crystal & space group & method & highest LO frequency of the IR-active modes [1/cm] \\
\hline
InV$_{3}$O$_{8}$ & P1, triclinic & r2SCAN+U and HSE06 & 1025 \\
SrCa8Sb6 & R-3 & r2SCAN and r2SCAN+rVV10 & 222 \\
K$_{2}$NaCuF$_{6}$ elpasolite & - & r2SCAN and HSE06 & 561 \\
BaZnO$_{2}$ & P3$_{1}$21, trigonal & r²SCAN & 630 \\
Sr2MnHfS5 & Cmc21 & r2SCAN and PBEsol+U & 360 \\
Y$_{3}$InO$_{6}$ & Cmc2$_{1}$, orthorhombic & r²SCAN & 659 \\
IrF$_{5}$ & C2/c, monoclinic & r2SCAN+rVV10 and HSE06 & 736 \\
Ca$_{4}$Ti$_{4}$GeSi$_{3}$O$_{20}$ & P1, triclinic & r²SCAN & 1011 \\
double perovskite LiSm$_{2}$OsO$_{6}$ & - & r2SCAN and HSE06 & 701 \\
AgGeTeO$_{6}$ & C2/c, monoclinic & r2SCAN and HSE06 & 732 \\
CaSn$_{2}$N$_{2}$ & R$\bar{3}$m, rhombohedral & r2SCAN and r2SCAN+rVV10 & 573 \\
ordered Ge$_{0.5}$Si$_{0.5}$ & P$\bar{6}$m2, hexagonal & r²SCAN & 396 \\
NaErO$_{2}$ & R$\bar{3}$m, rhombohedral & r²SCAN & 563 \\
Ba$_{4}$Sb$_{2}$O & I4mm, tetragonal & r2SCAN and r2SCAN+rVV10 & 260 \\
Cu2InBSe4 & I-4 & r²SCAN & 531 \\
MnSn(BO3)2 & R-3 & r2SCAN+U and HSE06 & 1401 \\